We ran DFT (r2SCAN) on Mg3Ti2B2O4 in R-3m and found that its volume of the unit cell (hexagonal axes) is 302.6 Å³ and its number of atoms in the cell is 33. When CrCuO<sub>2</sub> in R-3m is calculated with LAK, the volume of the unit cell (hexagonal axes, Z = 3) is 136.8 Å³. We ran DFT (PBE) on BaTm2O4 in Fd-3m and found that its volume of the unit cell (Z = 8) is 962.1 Å³. When Cu<sub>9</sub>GdMg<sub>2</sub> in P6<sub>3</sub>/mmc is calculated with PBE+U, the volume of the unit cell is 358.3 Å³ and the number of formula units Z is 2. We ran DFT (r2SCAN) on Hf<sub>2</sub>In<sub>4</sub>Y in I4/mmm and found that its volume of the unit cell (14 atoms) is 328.7 Å³. When Ba<sub>2</sub>ClN in R-3m is calculated with DFT (LDA), the volume of the unit cell (hexagonal axes) is 310.7 Å³ and the number of atoms in the cell is 12. When GeRuV<sub>2</sub> in Ama2 is calculated with DFT (r2SCAN), the volume of the unit cell (Z = 4) is 212.3 Å³. When As<sub>5</sub>Sr<sub>2</sub>Y<sub>5</sub> in I4/mmm is calculated with r2SCAN+rVV10, the volume of the unit cell (24 atoms) is 705.4 Å³ and the volume per atom is 29.39 Å³. When AsIn in Pbam is calculated with r2SCAN+rVV10, the volume of the unit cell (32 atoms) is 909.8 Å³. We ran DFT (r2SCAN) on Cd3Zn2Te5 in R3m and found that its volume of the unit cell (hexagonal axes) is 975.6 Å³ and its number of formula units Z is 3. When MoW in Cmmm is calculated with DFT (PBE), the volume of the unit cell is 191.6 Å³ and the number of formula units Z is 6. We ran DFT (PBE) on Co<sub>2</sub>Cu<sub>4</sub>NiPt in P4mm and found that its volume of the unit cell (Z = 1) is 97.51 Å³ and its volume per atom is 12.19 Å³.